Simulation summary

Calculations on Cd2SnBi3 intermetallic [Imm2] with DFT (r2SCAN) yield a conventional cell volume (12 atoms) of 448.4 Å³ and a volume per atom of 37.37 Å³. Calculations on Zr2CuP [Amm2] with PET-OMat-S (machine-learned potential) yield a conventional cell volume (8 atoms) of 137.2 Å³.